Computed values

TiCuAg [P4/nmm, tetragonal] | r2SCAN meta-GGA | resistivity–mean free path product along the worst axis 29.8 ×10⁻¹⁶ Ω m²
Ca2Pt5Au5 [Pmmm] | r2SCAN meta-GGA | resistivity–mean free path product along the worst axis 21.9 ×10⁻¹⁶ Ω m²